Calculated properties

## Ga$_5$Cu$_2$Ti (I4/mmm, no. 139)
PET-OMAD-S (machine-learned potential) results
volume of the unit cell (16 atoms): 226.3 Å³

## RbCuO2 (Cmcm)
SevenNet-l3i5 (machine-learned potential) results
volume of the unit cell: 323.8 Å³
number of formula units Z: 4
volume per atom: 20.24 Å³

## Au$_4$Pd (R$\bar{3}$m, no. 166)
r²SCAN results
volume of the unit cell (hexagonal axes, 15 atoms): 254.8 Å³
volume per atom: 16.99 Å³

## GeSe2 (Pbcn)
HSE results
volume of the unit cell: 293.1 Å³
number of atoms in the cell: 12
volume per atom: 24.43 Å³

## Cs3Au2Br (P4/mmm)
GGA-PBEsol results
volume of the unit cell: 222.6 Å³
number of formula units Z: 1

## In$_4$Ir (Im$\bar{3}$m, no. 229)
LDA results
volume of the unit cell (Z = 2): 233.5 Å³

## MgCu2 (P6/mmm)
GGA-PBEsol results
volume of the unit cell (3 atoms): 41.61 Å³

## Zr$_4$Sc$_5$N$_{10}$ (C2/m, no. 12)
r²SCAN results
volume of the unit cell (38 atoms): 461.7 Å³

## Ge$_3$N$_2$O$_3$ (Cmcm, no. 63)
GGA-PBEsol results
volume of the unit cell: 343.5 Å³
number of atoms in the cell: 32

## TaGa$_4$Zn$_8$Sb$_3$N$_{16}$ (P1, no. 1)
r²SCAN results
volume of the unit cell (32 atoms): 397.8 Å³

## AlCr$_3$ (Pm$\bar{3}$n, no. 223)
HSEsol results
volume of the unit cell: 90.60 Å³
number of atoms in the cell: 8

## C4H2ON3ClF6 (P21/c)
r2SCAN+D4 results
volume of the unit cell (Z = 4): 926.8 Å³
volume per atom: 13.63 Å³

## Ir2PtCuAl4 (C222)
rVV10 results
volume of the unit cell: 230.1 Å³
number of atoms in the cell: 16

## ZnGeO$_3$ ilmenite
GGA-PBEsol results
volume of the unit cell (hexagonal axes, Z = 6): 297.5 Å³

## anti-ThCr2Si2-type BiLa$_2$O$_2$
r²SCAN results
volume of the unit cell (Z = 2): 236.7 Å³

## Ru$_3$NbTaHf (P4mm, no. 99)
GGA-PBEsol results
volume of the unit cell (Z = 1): 95.02 Å³

## InHgZnY$_3$ (I4/mmm, no. 139)
HSE results
volume of the unit cell (Z = 4): 604.2 Å³

## Sc5Ti2Al13 (P4/mmm)
r²SCAN results
volume of the unit cell: 346.8 Å³
number of formula units Z: 1
volume per atom: 17.34 Å³

## PaSb$_2$ (P4/nmm, no. 129)
MACE-MPA-0 (machine-learned potential) results
volume of the unit cell (Z = 2): 163.8 Å³
volume per atom: 27.31 Å³

## ThCd$_2$S$_4$ (Cmmm, no. 65)
r²SCAN results
volume of the unit cell (14 atoms): 341.7 Å³
volume per atom: 24.41 Å³

## Zr5Pb3 (P63/mcm)
vdW-DF-cx results
volume of the unit cell: 368.2 Å³
number of atoms in the cell: 16
volume per atom: 23.01 Å³

## AuY$_5$Te$_4$ (I4/m, no. 87)
PET-OMAD-S (machine-learned potential) results
volume of the unit cell (Z = 2): 549.7 Å³
volume per atom: 27.48 Å³

## RhIr (I4$_1$/amd, no. 141)
GGA-PBEsol results
volume of the unit cell: 110.0 Å³
number of atoms in the cell: 8
volume per atom: 13.75 Å³

## Pd2HgAl (P4/mmm)
r²SCAN results
volume of the unit cell: 63.52 Å³
number of atoms in the cell: 4